r²SCAN+rVV10 gives the Sn2Te3 (0001) surface (R-3m, rhombohedral) an E_surf of 0.18 J m⁻².